trigonal GePb$_2$ [P$\bar{3}$m1, No. 164] / LAK (remark: doubtful: it includes the strain energy of another functional's geometry) / E$_{form}$ 0.32 eV atom⁻¹
CrCl3 [R-3c], on the lattice of MoCl3 / DFT-r2SCAN / wavenumber of the lowest-lying optical phonon at the Brillouin zone centre (negative if imaginary) 107.8 cm⁻¹
tetragonal TaMn$_5$Al$_4$ [P4/mmm, No. 123] / DFT-r2SCAN / intraband plasma frequency 2.78 eV / rms Fermi velocity ⟨v_F²⟩^(1/2) 3.28 ×10⁵ m/s / ρ$_0$ × λ 23.1 ×10⁻¹⁶ Ω m² / minimum plasma frequency 2.08 eV / largest principal value of ω$_p$ 3.07 eV / ρ$_{0λ}$ along the best axis 18.9 ×10⁻¹⁶ Ω m²
Ag2ZnSnTe4 [I-4], +0.75% biaxial strain in the (001) plane / DFT (LDA) / volume 30.7 Å³/atom